Computed values

rhombohedral PbCo₂(AsO₄)₂ (space group R3̄, no. 148); r2SCAN+U; m_e* 0.68 m_e
tetragonal Rb₂KMg₂Cl₇ (space group I4/mmm, no. 139); r2SCAN+rVV10; m_e* 0.43 m_e
triclinic KCu₂TcBr₈ (space group P1̄, no. 2); r2SCAN+rVV10; m_e* 7.30 m_e
monoclinic MgAl₂Se₂S₂ (space group C2, no. 5); r²SCAN; m_e* 0.26 m_e
triclinic C₁₄H₁₂CdN₈S₂ (space group P1̄, no. 2); r2SCAN+rVV10; m_e* 7.10 m_e
rhombohedral Tb₃YS₆ (space group R3̄, no. 148); r2SCAN+rVV10; m_e* 1.60 m_e
monoclinic K₂PbIn₂O₆ (space group C2/m, no. 12); r²SCAN; m_e* 0.41 m_e
BiTaS4 (space group I41/a); GGA-PBEsol; m_e* 0.46 m_e
monoclinic Rb₃YAc₂S₆ (space group C2/m, no. 12); r2SCAN+rVV10; m_e* 0.60 m_e
NH3BH3 (space group Pmn21); r2SCAN+rVV10; m_e* 0.89 m_e
monoclinic CsMnMo₂O₈ (space group C2/m, no. 12); r2SCAN+U; m_e* 36.00 m_e
orthorhombic LiMgAuSe₂ (space group Pccm, no. 49); TASK; m_e* 0.51 m_e